DFT results

Sc<sub>2</sub>AuGe<sub>2</sub> (#127) by r²SCAN => electrons per atom (filled shells, Sc 3d) 1.9, band centre from the Fermi level (filled shells, Sc 3d) -2.03 eV, electrons per atom (filled shells, Au 5d) 9.6, band centre from the Fermi level (filled shells, Au 5d) -5.23 eV, electrons per atom (filled shells, Ge 4s) 1.4, band centre from the Fermi level (filled shells, Ge 4s) -9.24 eV
AlSiS (#166) by first-order quasi-harmonic phonons in HSE06+D3 (with r²SCAN's k-mesh correction) => Reuss bulk modulus at 300 K by HSE06 41.0 GPa, volume at 300 K with vibrations by HSE06 20.79 Å³ per atom, share of the positive part of the expansion at 300 K that modes with a negative Grüneisen parameter cancel, by HSE06 21 %, lowest thermal expansion in any direction at 300 K by HSE06 3.6 10⁻⁶/K, highest thermal expansion in any direction at 300 K by HSE06 6.2 10⁻⁶/K
LiSnO(AsO4) (C2/c) by r²SCAN => volume 12.7 Å³/atom
zircon-type hafnium orthosilicate, electron carriers by PBEsol on HSE06 bands => drift mobility at 300 K (a) 9.1 cm²/(V s), drift mobility at 300 K (c) 1.2 cm²/(V s)
CaCu4Si3 (P4/mmm) by r²SCAN => states at the Fermi level 0.33 per eV per atom
V3AuN (Imma) by r²SCAN => field gradient Vzz (N) 0.53 ×10²¹ V/m², field gradient's asymmetry (N) 0.89, quadrupole coupling size (N) 0.264 MHz, highest NQR line (N) 0.257 MHz
Y<sub>2</sub>CuZnP<sub>2</sub>O<sub>2</sub> (#115), with the lattice vectors of Y<sub>2</sub>CuZnAs<sub>2</sub>O<sub>2</sub> by MACE-MPA-0 (machine-learned potential) (remark: without LO-TO splitting) => highest zone-center phonon frequency 458 cm-1
Li3Co2GaO6 (P-3m1) by r²SCAN+U => net magnetic moment 0.00 μB/atom
CsTlGeTe<sub>5</sub> (#140) by r²SCAN+rVV10 => mean Bader charge (Cs) 0.76 e, mean Bader charge (Tl) 0.44 e, mean Bader charge (Ge) 0.47 e, mean Bader charge (Te) -0.33 e
Sr<sub>3</sub>SnBr<sub>8</sub> (#21) by r²SCAN+rVV10 shifted to the HSE06 gap => refractive index at 589 nm (along a) 1.85, refractive index at 589 nm (along b) 1.87, refractive index at 589 nm (along c) 1.89
europium oxysulfate (Eu<sub>2</sub>O<sub>2</sub>(SO<sub>4</sub>)) (#15) by r²SCAN => states at the Fermi level 0.11 per eV per atom
Ba<sub>4</sub>Zn<sub>3</sub>Al (#25) by r²SCAN => bulk modulus 23 GPa